First-principles data

formula & space group & functional & remark & result \\
\hline
lithium antimonate & Pnna & r²SCAN & - & conventional cell volume (20 atoms) 216.6 Å³ \\
PrAuGa3 & I4mm & r2SCAN+rVV10 & - & conventional cell volume (10 atoms) 198.7 Å³; volume per atom 19.87 Å³ \\
Rb$_2$TeCl$_4$Br$_2$ & I4/mmm & r²SCAN & - & conventional cell volume (Z = 2) 580.8 Å³ \\
Li16Ni4MoO4(PO4)7 & P1 & r2SCAN+U & - & conventional cell volume (Z = 1) 648.0 Å³ \\
Mg$_5$CdSe$_6$ & C2/m & PBEsol & - & conventional cell volume (24 atoms) 495.1 Å³ \\
β1-Cu$_3$Al & Fm$\bar{3}$m & EAM (force field) & - & conventional cell volume 211.5 Å³; number of atoms in the cell 16 \\
Ag$_7$Cu$_8$Al$_{16}$S$_{32}$Br & Cmm2 & r²SCAN & - & conventional cell volume 2540 Å³; number of formula units Z 2; volume per atom 19.84 Å³ \\
Tl2MnHf2Se6 & C2/m & r2SCAN+rVV10 & - & conventional cell volume (22 atoms) 593.6 Å³; volume per atom 26.98 Å³ \\
orthorhombic silicon disulfide & - & PBEsol+D3(BJ) & doubtful: it relaxed to a cell whose proportions differ from the given one's by over 8% & conventional cell volume 264.5 Å³; number of atoms in the cell 12 \\
Ru$_3$Ni$_2$Al$_5$ & P2/m & PBEsol & - & conventional cell volume (10 atoms) 126.5 Å³ \\
Sc2TeN & P4/mmm & r2SCAN-L & - & conventional cell volume (4 atoms) 75.91 Å³ \\
Ca5Sb2Te2 & Cmce & r2SCAN+rVV10 & - & conventional cell volume (36 atoms) 1118 Å³ \\
La$_6$InPb$_2$ & P$\bar{6}$2m & PBEsol & - & conventional cell volume 293.6 Å³; number of atoms in the cell 9 \\
SrBiI & P2$_1$/m & r2SCAN+rVV10 & - & conventional cell volume 211.6 Å³; number of atoms in the cell 6 \\
Zn$_2$TeS & I$\bar{4}$2d & r2SCANh & - & conventional cell volume 379.0 Å³; number of formula units Z 4 \\
Pb$_2$SnS$_2$Se & I4/mmm & PET-OMat-S (machine-learned potential) & - & conventional cell volume 327.9 Å³; number of atoms in the cell 12; volume per atom 27.32 Å³ \\